Calculated properties

| compound | space group | theory | result |
|---|---|---|---|
| GeSbS | C2/m, no. 12 | r2SCAN+rVV10 | energy above hull 68 meV/atom; cohesive energy 3.44 eV/atom; states at Fermi level 0.17 per eV per atom; unenhanced Sommerfeld coefficient 1.20 mJ/(mol K²); density 4.83 g/cm³; formation energy with spin-orbit coupling -0.132 eV/atom |
| VRu2Pt | P4/mmm | r2SCAN | energy above hull 18 meV/atom; cohesive energy 6.06 eV/atom; states at Fermi level 0.78 per eV per atom; unenhanced Sommerfeld coefficient 7.40 mJ/(mol K²); density 13.54 g/cm³; formation energy with spin-orbit coupling -0.323 eV/atom |
| BaCs₅I₈ | I4̄, no. 82 | r2SCAN+rVV10 | energy above hull 61 meV/atom; cohesive energy 2.96 eV/atom; states at Fermi level 0.72 per eV per atom; unenhanced Sommerfeld coefficient 23.7 mJ/(mol K²); density 4.43 g/cm³; formation energy with spin-orbit coupling -1.683 eV/atom |
| Ir₅FeMg₂B₂ | P4/mbm, no. 127 | r2SCAN | energy above hull 0.0 meV/atom; cohesive energy 6.10 eV/atom; states at Fermi level 0.27 per eV per atom; unenhanced Sommerfeld coefficient 6.5 mJ/(mol K²); density 14.07 g/cm³; formation energy with spin-orbit coupling -0.475 eV/atom |
| BaCu4O4 | P4/nbm | r2SCAN | energy above hull 66 meV/atom; cohesive energy 4.33 eV/atom; states at Fermi level 0.41 per eV per atom; unenhanced Sommerfeld coefficient 8.64 mJ/(mol K²); density 5.68 g/cm³ |
| Ba3Al2Ge3 | Cmcm | r2SCAN | energy above hull 22 meV/atom; cohesive energy 3.70 eV/atom; states at Fermi level 0.18 per eV per atom; unenhanced Sommerfeld coefficient 3.36 mJ/(mol K²); density 4.89 g/cm³ |
| AlZnPt₂Ca | I4̄m2, no. 119 | r2SCAN | energy above hull 35 meV/atom; cohesive energy 4.63 eV/atom; states at Fermi level 0.35 per eV per atom; unenhanced Sommerfeld coefficient 4.05 mJ/(mol K²); density 9.34 g/cm³; formation energy with spin-orbit coupling -0.902 eV/atom |
| PtNi₃Ca₂P₄ | P4̄m2, no. 115 | r2SCAN | energy above hull 90 meV/atom; cohesive energy 4.62 eV/atom; states at Fermi level 0.49 per eV per atom; unenhanced Sommerfeld coefficient 11.5 mJ/(mol K²); density 6.39 g/cm³; formation energy with spin-orbit coupling -0.881 eV/atom |
| AlZr₃Mg | Cmcm, no. 63 | r2SCAN | energy above hull 86 meV/atom; cohesive energy 4.64 eV/atom; states at Fermi level 0.71 per eV per atom; unenhanced Sommerfeld coefficient 8.40 mJ/(mol K²); density 5.03 g/cm³ |
| Ti4SnSiC2 | P-6m2 | r2SCAN | energy above hull 48 meV/atom; cohesive energy 6.06 eV/atom; states at Fermi level 0.41 per eV per atom; unenhanced Sommerfeld coefficient 7.68 mJ/(mol K²); density 5.42 g/cm³; formation energy with spin-orbit coupling -0.820 eV/atom |
| InMo₄Ti₅ | P4/mmm, no. 123 | r2SCAN | energy above hull 79 meV/atom; cohesive energy 4.94 eV/atom; states at Fermi level 1.26 per eV per atom; unenhanced Sommerfeld coefficient 29.7 mJ/(mol K²); density 7.46 g/cm³ |
| Ag₇Mn | Fm3̄m, no. 225 | r2SCAN | energy above hull 42 meV/atom; cohesive energy 2.88 eV/atom; states at Fermi level 0.33 per eV per atom; unenhanced Sommerfeld coefficient 6.32 mJ/(mol K²); density 9.79 g/cm³ |